Au2La (Imma, no. 74), (110) facet, 9.8 Å thick film by HSE → DOS near E_F (about ±0.2 eV) 0.548 states/eV per atom
Nb3Cl8 (P-3m1), (0001) surface, ending in 3 Cl over Cl by r2SCAN+rVV10 → cleavage energy 16.5 meV Å⁻², isotropic part of the surface stress tensor (positive for tension) 0.0 N/m
C5H5N3O4 (P21/c, no. 14) by r2SCAN+rVV10 → conduction-band effective mass 18.00 m0
BC5K (P-6m2, no. 187) by HSE → total magnetic moment per atom 0.00 μ_B/atom
AgAlAu2Te4 (I-42m, no. 121) by r2SCAN+rVV10 → EFG tensor eigenvalue V_zz for Ag 1.25 ×10²¹ V/m², electric field gradient asymmetry η at the silver nucleus 0.00, EFG tensor eigenvalue V_zz for Al -0.20 ×10²¹ V/m², electric field gradient asymmetry η at the aluminum nucleus 0.00, unsigned quadrupole coupling constant (QCC) of Al 0.708 MHz, highest pure quadrupole resonance frequency of aluminum 0.212 MHz
GeTi2 (I4/mcm, no. 140) by DFT-LDA (remark: doubtful: it includes the strain energy of another functional's geometry) → formation energy per atom -0.61 eV/atom
HgRb2SeTe (P21/m, no. 11) by r2SCAN+rVV10 → E_hull 33 meV atom⁻¹, energy of cohesion 2.44 eV/atom, calculated density 4.84 g/cc, E_form (SOC) -0.929 eV/atom
Pb4S3Se4Zn3 (R3m, no. 160) by r²SCAN (remark: doubtful: so small a gap may close between the k-points) → calculated band-gap energy 0.09 eV
NiPt3Si4 (P21/m, no. 11), at a temperature of 300 K by r²SCAN → cubic-to-harmonic force ratio in percent at classical thermal displacements 18, percentage share of four-phonon interactions in the scattering of heat-conducting phonons 8, Wigner coherence term as a percentage of total κ_L 4
AuCrSe3Sn (Cmcm, no. 63) by r²SCAN → volume per atom 23.2 Å^3/atom
Be2S3Zn (Fdd2, no. 43) by r²SCAN → highest polar longitudinal optical phonon frequency 622 cm^-1
Pt2YZn2 (I4/mmm, no. 139) by r²SCAN → formation energy per atom -0.89 eV/atom
Cu3Rh2Sc4 (C2/m, no. 12) by r²SCAN → width of the hyperbolic region 0.00 eV, average interband ε₂ between 800 and 2500 nm 44
Ca7Sr2 (P-31m, no. 162) by r²SCAN → modulus of rigidity (G) 7.9 GPa, Young's modulus E 20.4 GPa, Poisson's ratio 0.29, calculated density 1.83 g/cc, bulk modulus −V(∂P/∂V) 16.1 GPa, universal anisotropic index 3.1
Ag3As2K3 (R-3m, no. 166) by r2SCAN with spin–orbit coupling → undoped conductivity σ along lattice vector a divided by scattering time τ at 600 K 3.2e-05 ×10¹⁸ per Ω m s, undoped conductivity σ along lattice vector a divided by scattering time τ at 900 K 0.0041 ×10¹⁸ per Ω m s, c-axis electrical conductivity per relaxation time σ/τ of the undoped material at 900 K 0.00093 ×10¹⁸ per Ω m s
AgGdSn (P63mc, no. 186) by r²SCAN → total magnetic moment per atom 0.00 μ_B/atom